Computed values

crystal; space group; system; method; chemical isomer shift of antimony with respect to InSb [mm/s]; eQV_zz(Sb) [mm/s]; principal EFG component Vzz at the Sb site [×10²¹ V/m²]; (Vxx − Vyy)/Vzz at the Sb site
Cr1 Sb2 Te6 Tl3; C2/m, #12; 121Sb Mössbauer resonance; r²SCAN+rVV10; -6.51; -0.30; 0.69; 0.42
BaIrSbO6; P312; 121Sb Mössbauer spectrum; r2SCAN; 6.40; -2.37; 5.41; 0.00
Bi2 Ni1 O8 Sb1; Cmmm, #65; 121Sb Mössbauer resonance; r2SCAN; 7.07; 2.98; -6.79; 0.38
Ag1 Au7 Ga2 Sb2; I4/mmm, #139; 121Sb Mössbauer resonance; r2SCAN; -2.46; 2.83; -6.45; 0.00
Ba3 O6 Rb1 Sb1; R-3c, #167; 121Sb Mössbauer resonance; r2SCAN; 7.14; -0.25; 0.57; 0.00
Fe1 O14 P4 Sb1; Pna21, #33; 121Sb Mössbauer resonance; r2SCAN; 9.78; -1.47; 3.35; 0.30